First-principles data

With r²SCAN, we obtain for Ba<sub>2</sub>LaMg<sub>9</sub> [R-3m, rhombohedral] an elastic constant (C11) of 42.4 GPa, an elastic constant (C12) of 21.8 GPa, an elastic constant (C13) of 20.5 GPa, an elastic constant (C33) of 51.7 GPa, an elastic constant (C44) of 15.2 GPa and an elastic constant (C14) of -1.0 GPa. With r²SCAN, we obtain for ScAu<sub>3</sub>Zn<sub>2</sub> [P-3m1, trigonal] an elastic constant (C11) of 176 GPa, an elastic constant (C12) of 112 GPa, an elastic constant (C13) of 95.6 GPa, an elastic constant (C33) of 134 GPa, an elastic constant (C44) of 16.3 GPa and an elastic constant (C14) of 11.7 GPa. With r²SCAN+rVV10, we obtain for Cs<sub>3</sub>AsO<sub>3</sub>S [P2<sub>1</sub>/m, monoclinic] an elastic constant (C11) of 38.2 GPa, an elastic constant (C12) of 13.1 GPa, an elastic constant (C13) of 22.8 GPa, an elastic constant (C22) of 48.6 GPa, an elastic constant (C23) of 19.6 GPa and an elastic constant (C33) of 56.0 GPa. Calculations on Mg<sub>3</sub>HgS<sub>4</sub> [Pmn2<sub>1</sub>, orthorhombic] with r²SCAN yield an elastic constant (C11) of 86.4 GPa, an elastic constant (C12) of 49.1 GPa, an elastic constant (C13) of 42.4 GPa, an elastic constant (C22) of 86.0 GPa, an elastic constant (C23) of 42.4 GPa and an elastic constant (C33) of 94.5 GPa. Calculations on K<sub>2</sub>NaInBi<sub>2</sub> [Ibam, orthorhombic] with r²SCAN+rVV10 yield an elastic constant (C44) of 7.1 GPa, an elastic constant (C55) of 16.1 GPa and an elastic constant (C66) of 9.0 GPa. Calculations on CoGaAlO4 [P41] with r²SCAN+U and HSE06 yield an elastic constant (C16) of -0.4 GPa. With r²SCAN, we obtain for LaSnGe<sub>2</sub> [P4/mmm, tetragonal] an elastic constant (C11) of 100 GPa, an elastic constant (C12) of 52.4 GPa, an elastic constant (C13) of 47.8 GPa, an elastic constant (C33) of 110 GPa, an elastic constant (C44) of 44.1 GPa and an elastic constant (C66) of 40.3 GPa. With r²SCAN, we obtain for YMgCuP2 [P3m1] an elastic constant (C11) of 177 GPa, an elastic constant (C12) of 48.0 GPa, an elastic constant (C13) of 47.4 GPa, an elastic constant (C33) of 86.6 GPa, an elastic constant (C44) of 48.9 GPa and an elastic constant (C14) of 5.7 GPa. With r²SCAN, we obtain for Ag3RuF7 [Cm, No. 8] an elastic constant (C44) of 19.8 GPa, an elastic constant (C55) of 19.6 GPa, an elastic constant (C66) of 18.6 GPa, an elastic constant (C15) of 23.1 GPa, an elastic constant (C25) of 14.8 GPa and an elastic constant (C35) of 17.6 GPa. With r²SCAN, we obtain for Y<sub>2</sub>Fe<sub>2</sub>C<sub>3</sub> [C2/m, monoclinic] an elastic constant (C11) of 239 GPa, an elastic constant (C12) of 32.7 GPa, an elastic constant (C13) of 61.8 GPa, an elastic constant (C22) of 254 GPa, an elastic constant (C23) of 104 GPa and an elastic constant (C33) of 275 GPa. Calculations on CuAsTe<sub>3</sub> [Cmc2<sub>1</sub>, orthorhombic] with r²SCAN+rVV10 yield an elastic constant (C44) of 19.0 GPa, an elastic constant (C55) of 3.5 GPa and an elastic constant (C66) of 21.0 GPa. With r²SCAN, we obtain for CrVSe<sub>3</sub> [P2<sub>1</sub>/m, monoclinic] an elastic constant (C11) of 99.2 GPa, an elastic constant (C12) of 33.1 GPa, an elastic constant (C13) of 33.3 GPa, an elastic constant (C22) of 136 GPa, an elastic constant (C23) of 39.4 GPa and an elastic constant (C33) of 97.7 GPa.